First-principles data

Compound, Symmetry, Method, Average volume per atom [Å³ per atom]
HgZnGeS4, I-4, r²SCAN, 23.3